DFT results

With r2SCAN meta-GGA, we obtain for RbAu₃S₂ (space group P-3m1, trigonal) a lowest optical-branch frequency at the BZ center (negative for an imaginary mode) of 43.29 cm-1. Calculations on ZrPd₂Au (space group I4/mmm, tetragonal) with DFT (PBEsol) yield a lowest optical-branch frequency at the BZ center (negative for an imaginary mode) of 124.5 cm-1, a ρab (phonon-limited, 300 K) of 9.133 uOhm cm, a phonon-limited electrical resistivity ρc at 300 K of 10.46 uOhm cm, a λep of 0.160 and a 300 K electron mean free path of 16.82 nm.